RuAl<sub>7</sub> [P2/m, no. 10] by GGA-PBEsol => volume of the unit cell 122.1 Å³, number of atoms in the cell 8
Mg<sub>2</sub>VI<sub>6</sub> [P-31m, no. 162] by DFT-LDA => conventional cell volume (9 atoms) 286.3 Å³